Computed values

crystal & symmetry & method & remark & magnetic moment [μB per formula unit] \\
\hline
VTcB2 & Pmc21 & r²SCAN & - & 0.00 \\
IrNa2Ni & R3m, #160 & r2SCAN+D3(BJ) & another spin order may be lower & 1.28 \\
Fe2RhPt4Cu & P4mm & r²SCAN & - & 8.87 \\
CoGaMg & P4122, #91 & r²SCAN & - & 1.25 \\